Simulation summary

* CuMg$_{14}$VO$_{16}$ (space group Pmmm): r2SCAN+U ⟨q$_{Bader}$⟩(Cu) 0.88 e, ⟨q$_{Bader}$⟩(Mg) 1.74 e, ⟨q$_{Bader}$⟩(V) 1.71 e, ⟨q$_{Bader}$⟩(O) -1.69 e
* Ag2SiS3 (space group Cc): r²SCAN ⟨q$_{Bader}$⟩(Ag) 0.46 e, ⟨q$_{Bader}$⟩(Si) 2.63 e, ⟨q$_{Bader}$⟩(S) -1.19 e
* TaMoO$_4$ (space group I4$_1$md): r2SCAN+U ⟨q$_{Bader}$⟩(Ta) 2.93 e, ⟨q$_{Bader}$⟩(Mo) 2.06 e, ⟨q$_{Bader}$⟩(O) -1.25 e
* PuP (space group Fm-3m): r²SCAN ⟨q$_{Bader}$⟩(Pu) 1.56 e, ⟨q$_{Bader}$⟩(P) -1.56 e
* Y$_2$Ga$_2$Sn (space group P4/mbm): r²SCAN ⟨q$_{Bader}$⟩(Y) 1.54 e, ⟨q$_{Bader}$⟩(Ga) -1.16 e, ⟨q$_{Bader}$⟩(Sn) -0.77 e
* La$_6$AgAl (space group I4/mmm): r²SCAN ⟨q$_{Bader}$⟩(La) 0.43 e, ⟨q$_{Bader}$⟩(Ag) -1.25 e, ⟨q$_{Bader}$⟩(Al) -1.33 e
* RbK₂TlI₄ (space group #10): r2SCAN+rVV10 ⟨q$_{Bader}$⟩(Rb) 0.82 e, ⟨q$_{Bader}$⟩(K) 0.83 e, ⟨q$_{Bader}$⟩(Tl) 0.61 e, ⟨q$_{Bader}$⟩(I) -0.77 e
* orthorhombic Ni$_4$B$_3$: r²SCAN ⟨q$_{Bader}$⟩(Ni) 0.18 e, ⟨q$_{Bader}$⟩(B) -0.23 e
* Rh$_4$PtIn$_5$ (space group P4/mmm): r²SCAN ⟨q$_{Bader}$⟩(Rh) -0.69 e, ⟨q$_{Bader}$⟩(Pt) -0.90 e, ⟨q$_{Bader}$⟩(In) 0.73 e
* RbCo(SO$_4$)$_2$ (space group P-1): r2SCAN+U ⟨q$_{Bader}$⟩(Rb) 0.92 e, ⟨q$_{Bader}$⟩(Co) 1.90 e, ⟨q$_{Bader}$⟩(S) 4.10 e, ⟨q$_{Bader}$⟩(O) -1.38 e
* IrSn$_3$Ge (space group C2/m): r²SCAN ⟨q$_{Bader}$⟩(Ir) -1.31 e, ⟨q$_{Bader}$⟩(Sn) 0.38 e, ⟨q$_{Bader}$⟩(Ge) 0.18 e
* MnPt4Cu4 (space group I4/mmm): r²SCAN ⟨q$_{Bader}$⟩(Mn) 0.93 e, ⟨q$_{Bader}$⟩(Pt) -0.48 e, ⟨q$_{Bader}$⟩(Cu) 0.25 e
* CrPt$_{12}$Sn$_3$ (space group P4/mmm): r²SCAN ⟨q$_{Bader}$⟩(Cr) 1.18 e, ⟨q$_{Bader}$⟩(Pt) -0.41 e, ⟨q$_{Bader}$⟩(Sn) 1.24 e
* Sc$_4$MgRh$_2$ (space group R-3m): r²SCAN ⟨q$_{Bader}$⟩(Sc) 1.38 e, ⟨q$_{Bader}$⟩(Mg) 1.37 e, ⟨q$_{Bader}$⟩(Rh) -3.44 e
* YbPdF$_4$ (space group I4/mcm): r²SCAN ⟨q$_{Bader}$⟩(Yb) 2.24 e, ⟨q$_{Bader}$⟩(Pd) 0.88 e, ⟨q$_{Bader}$⟩(F) -0.78 e
* InBi (space group Immm): r2SCAN+rVV10 ⟨q$_{Bader}$⟩(In) 0.25 e, ⟨q$_{Bader}$⟩(Bi) -0.25 e
* Hf$_3$GaC (space group Cmcm): r²SCAN ⟨q$_{Bader}$⟩(Hf) 1.34 e, ⟨q$_{Bader}$⟩(Ga) -1.71 e, ⟨q$_{Bader}$⟩(C) -2.32 e
* 3R beta-CuSCN (space group R3m): r²SCAN ⟨q$_{Bader}$⟩(Cu) 0.66 e, ⟨q$_{Bader}$⟩(C) 0.61 e, ⟨q$_{Bader}$⟩(N) -1.36 e, ⟨q$_{Bader}$⟩(S) 0.08 e
* C$_2$H$_8$MnN$_{10}$ (space group P2$_1$): r2SCAN+rVV10 ⟨q$_{Bader}$⟩(Mn) 1.57 e, ⟨q$_{Bader}$⟩(C) 0.25 e, ⟨q$_{Bader}$⟩(N) -0.35 e, ⟨q$_{Bader}$⟩(H) 0.18 e
* TaNb$_3$C$_4$ (space group Cmmm): r²SCAN ⟨q$_{Bader}$⟩(Ta) 2.03 e, ⟨q$_{Bader}$⟩(Nb) 1.84 e, ⟨q$_{Bader}$⟩(C) -1.89 e
* SrRh$_2$O$_4$ (space group Pnma): r²SCAN ⟨q$_{Bader}$⟩(Sr) 1.58 e, ⟨q$_{Bader}$⟩(Rh) 1.31 e, ⟨q$_{Bader}$⟩(O) -1.05 e
* Ta$_2$Al$_3$ (space group C2/m): r²SCAN ⟨q$_{Bader}$⟩(Ta) -0.51 e, ⟨q$_{Bader}$⟩(Al) 0.34 e
* SrPuO$_4$ (space group C2/m): r2SCAN+U ⟨q$_{Bader}$⟩(Sr) 1.64 e, ⟨q$_{Bader}$⟩(Pu) 2.70 e, ⟨q$_{Bader}$⟩(O) -1.09 e
* La$_3$RuGe (space group Pm): r²SCAN ⟨q$_{Bader}$⟩(La) 1.13 e, ⟨q$_{Bader}$⟩(Ru) -1.51 e, ⟨q$_{Bader}$⟩(Ge) -1.89 e
* Ta$_2$Zn$_3$Ge (space group P6$_3$/mmc): r²SCAN ⟨q$_{Bader}$⟩(Ta) 0.66 e, ⟨q$_{Bader}$⟩(Zn) -0.22 e, ⟨q$_{Bader}$⟩(Ge) -0.67 e
* Rb2H7P3O9 (space group P-1): r²SCAN ⟨q$_{Bader}$⟩(Rb) 0.91 e, ⟨q$_{Bader}$⟩(H) 0.13 e, ⟨q$_{Bader}$⟩(P) 3.66 e, ⟨q$_{Bader}$⟩(O) -1.52 e
* Bi$_6$TiO$_8$(PO$_4$)$_2$ (space group C2): r²SCAN ⟨q$_{Bader}$⟩(Bi) 2.01 e, ⟨q$_{Bader}$⟩(Ti) 2.38 e, ⟨q$_{Bader}$⟩(P) 3.85 e, ⟨q$_{Bader}$⟩(O) -1.38 e
* YNiPdSi₂ (space group #119): r²SCAN ⟨q$_{Bader}$⟩(Y) 1.75 e, ⟨q$_{Bader}$⟩(Ni) -0.41 e, ⟨q$_{Bader}$⟩(Pd) -1.09 e, ⟨q$_{Bader}$⟩(Si) -0.13 e
* Fe$_6$Co (space group C2/m): r²SCAN ⟨q$_{Bader}$⟩(Fe) 0.04 e, ⟨q$_{Bader}$⟩(Co) -0.26 e
* AgMnSnTe3 (space group P21/m): r2SCAN+rVV10 ⟨q$_{Bader}$⟩(Ag) 0.13 e, ⟨q$_{Bader}$⟩(Mn) 0.94 e, ⟨q$_{Bader}$⟩(Sn) 0.74 e, ⟨q$_{Bader}$⟩(Te) -0.60 e
* C$_{10}$H$_{13}$Cl$_3$CoN$_4$ (space group Cc): r2SCAN+rVV10 ⟨q$_{Bader}$⟩(Co) 1.17 e, ⟨q$_{Bader}$⟩(C) 0.31 e, ⟨q$_{Bader}$⟩(N) -1.33 e, ⟨q$_{Bader}$⟩(H) 0.24 e, ⟨q$_{Bader}$⟩(Cl) -0.69 e
* BaCaSn6 (space group P-6m2): r²SCAN ⟨q$_{Bader}$⟩(Ba) 1.18 e, ⟨q$_{Bader}$⟩(Ca) 1.41 e, ⟨q$_{Bader}$⟩(Sn) -0.43 e